Simulation summary

r2SCAN gives BaMg3Zn2 [C2/m] a worst-axis resistivity scaling figure of merit ρ0 × λ of 36.2 ×10⁻¹⁶ Ω m². r2SCAN+rVV10 shifted to the HSE06 gap predicts that C8H8BrNO4S [P-1] has a n(589 nm) at 40° from c of 1.58, a refractive index at 589 nm for light polarized at 48° to a of 1.84 and a refractive index for 589 nm light polarised at an angle of 37° to the b-axis of 1.95. MACE-MPA-0 (machine-learned potential) predicts that PuSn [Fm-3m] (remark: not the ground state) has a formation enthalpy of -0.1 eV per atom. WC predicts that the (11-20) surface of InBi [P63mc] (7.1 Å film) has a surface ionisation energy of 4.4 eV.